Computed values

According to r2SCAN, orthorhombic Li2CaTa2O7 (Cmcm) (remark: has imaginary modes) has a most negative vibrational frequency of the lattice of -99 cm⁻¹, a maximum phonon frequency of 932 cm⁻¹ and a highest LO phonon frequency at Γ of 932 cm⁻¹.
At the r2SCAN+rVV10 level, monoclinic silver dinitrate (C2/c) (remark: has imaginary modes) shows a most negative vibrational frequency of the lattice of -19 cm⁻¹.
At the r2SCAN+U level, MgFeGa4O8 (Cm) (remark: has imaginary modes) shows a most negative vibrational frequency of the lattice of -156 cm⁻¹, a maximum phonon frequency of 722 cm⁻¹ and a highest LO phonon frequency at Γ of 707 cm⁻¹.
At the r2SCAN+U level, Sr3Ti2VO9 (C2/m) (remark: has imaginary modes) shows a most negative vibrational frequency of the lattice of -44 cm⁻¹, a maximum phonon frequency of 841 cm⁻¹ and a highest LO phonon frequency at Γ of 831 cm⁻¹.
At the r2SCAN+rVV10 level, tetragonal ordered In0.75Ga0.25Te (I-42m) (remark: has imaginary modes) shows a most negative vibrational frequency of the lattice of -39 cm⁻¹.
At the r2SCAN level, monoclinic Ba3BiPd2O9 (C2/c) (remark: has imaginary modes) shows a most negative vibrational frequency of the lattice of -125 cm⁻¹.
According to r2SCAN+rVV10, orthorhombic AgInSnSe3 (Cmcm) (remark: has imaginary modes) has a most negative vibrational frequency of the lattice of -22 cm⁻¹, a maximum phonon frequency of 221 cm⁻¹ and a highest LO phonon frequency at Γ of 221 cm⁻¹.
At the r2SCAN level, cubic La4CuAl3O12 (Im-3m) (remark: has imaginary modes) shows a most negative vibrational frequency of the lattice of -141 cm⁻¹ and a maximum phonon frequency of 778 cm⁻¹.
According to r2SCAN, rhombohedral Nb3P6TeO24 (R3) (remark: has imaginary modes) has a most negative vibrational frequency of the lattice of -227 cm⁻¹.
According to r2SCAN, cubic ZrTe3O8 (Ia-3) (remark: has imaginary modes) has a most negative vibrational frequency of the lattice of -79 cm⁻¹ and a maximum phonon frequency of 875 cm⁻¹.
According to r2SCAN, SrV2O6 (C2/m) (remark: has imaginary modes) has a most negative vibrational frequency of the lattice of -17 cm⁻¹, a maximum phonon frequency of 1047 cm⁻¹ and a highest LO phonon frequency at Γ of 1047 cm⁻¹.
According to r2SCAN, monoclinic Sr2LaIrO6 (P2_1/c) (remark: has imaginary modes) has a most negative vibrational frequency of the lattice of -218 cm⁻¹.
According to r2SCAN, Sr2As2O7 (C2/m) (remark: has imaginary modes) has a most negative vibrational frequency of the lattice of -86 cm⁻¹, a maximum phonon frequency of 944 cm⁻¹ and a highest LO phonon frequency at Γ of 944 cm⁻¹.
According to r2SCAN, trigonal YBiWO6 (P-31c) (remark: has imaginary modes) has a most negative vibrational frequency of the lattice of -86 cm⁻¹ and a maximum phonon frequency of 786 cm⁻¹.
At the r2SCAN level, TiSnO4 (Cmmm) (remark: has imaginary modes) shows a most negative vibrational frequency of the lattice of -104 cm⁻¹, a maximum phonon frequency of 810 cm⁻¹ and a highest LO phonon frequency at Γ of 805 cm⁻¹.
At the r2SCAN+rVV10 level, tetragonal Cs3Ge2I7 (I4/mmm) (remark: has imaginary modes) shows a most negative vibrational frequency of the lattice of -62 cm⁻¹, a maximum phonon frequency of 145 cm⁻¹ and a highest LO phonon frequency at Γ of 137 cm⁻¹.
According to r2SCAN+rVV10, trigonal Ge2As2Se5 (P-3m1) (remark: has imaginary modes) has a most negative vibrational frequency of the lattice of -78 cm⁻¹ and a maximum phonon frequency of 235 cm⁻¹.
According to r2SCAN, Ba2Ge5Si3O18 (P-6) (remark: has imaginary modes) has a most negative vibrational frequency of the lattice of -28 cm⁻¹, a maximum phonon frequency of 1133 cm⁻¹ and a highest LO phonon frequency at Γ of 1133 cm⁻¹.
According to r2SCAN, trigonal K4Zr5O12 (P-3m1) (remark: has imaginary modes) has a most negative vibrational frequency of the lattice of -39 cm⁻¹ and a maximum phonon frequency of 881 cm⁻¹.
According to r2SCAN, TiPd2 (I4/mmm) (remark: has imaginary modes) has a most negative vibrational frequency of the lattice of -12 cm⁻¹ and a maximum phonon frequency of 295 cm⁻¹.
According to r2SCAN+U, monoclinic La2MgMnO6 (C2/m) (remark: has imaginary modes) has a most negative vibrational frequency of the lattice of -39 cm⁻¹ and a maximum phonon frequency of 723 cm⁻¹.
At the r2SCAN+U level, monoclinic SrVSiO5 (C2/c) (remark: has imaginary modes) shows a most negative vibrational frequency of the lattice of -223 cm⁻¹, a maximum phonon frequency of 989 cm⁻¹ and a highest LO phonon frequency at Γ of 975 cm⁻¹.
According to r2SCAN+rVV10, orthorhombic YAuTe2 (Amm2) (remark: has imaginary modes) has a most negative vibrational frequency of the lattice of -78 cm⁻¹ and a maximum phonon frequency of 188 cm⁻¹.
According to r2SCAN, triclinic SrC2O4·H2O (P-1) (remark: has imaginary modes) has a most negative vibrational frequency of the lattice of -191 cm⁻¹, a maximum phonon frequency of 3807 cm⁻¹ and a highest LO phonon frequency at Γ of 3807 cm⁻¹.
According to r2SCAN+rVV10, K2SnBr6 (P4/mnc) (remark: has imaginary modes) has a most negative vibrational frequency of the lattice of -19 cm⁻¹, a maximum phonon frequency of 236 cm⁻¹ and a highest LO phonon frequency at Γ of 236 cm⁻¹.
According to r2SCAN, orthorhombic NaLaP2O7 (Pnma) (remark: has imaginary modes) has a most negative vibrational frequency of the lattice of -49 cm⁻¹, a maximum phonon frequency of 1232 cm⁻¹ and a highest LO phonon frequency at Γ of 1232 cm⁻¹.
According to r2SCAN, tetragonal barium indium oxide (P4/mmm) (remark: has imaginary modes) has a most negative vibrational frequency of the lattice of -58 cm⁻¹, a maximum phonon frequency of 743 cm⁻¹ and a highest LO phonon frequency at Γ of 743 cm⁻¹.
According to r2SCAN, Rb2Si2O5 (C2/c) (remark: has imaginary modes) has a most negative vibrational frequency of the lattice of -36 cm⁻¹, a maximum phonon frequency of 1178 cm⁻¹ and a highest LO phonon frequency at Γ of 1178 cm⁻¹.
At the r2SCAN level, orthorhombic titanium (Fmmm) (remark: has imaginary modes) shows a most negative vibrational frequency of the lattice of -98 cm⁻¹ and a maximum phonon frequency of 267 cm⁻¹.
At the r2SCAN+rVV10 level, orthorhombic LaMnInTe3 (Cmcm) (remark: has imaginary modes) shows a most negative vibrational frequency of the lattice of -15 cm⁻¹, a maximum phonon frequency of 205 cm⁻¹ and a highest LO phonon frequency at Γ of 204 cm⁻¹.
According to r2SCAN+rVV10, CuZn2SbSe4 (I-42m) (remark: has imaginary modes) has a most negative vibrational frequency of the lattice of -33 cm⁻¹, a maximum phonon frequency of 221 cm⁻¹ and a highest LO phonon frequency at Γ of 221 cm⁻¹.
At the r2SCAN level, monoclinic VMo2S4 (C2/m) (remark: has imaginary modes) shows a most negative vibrational frequency of the lattice of -116 cm⁻¹.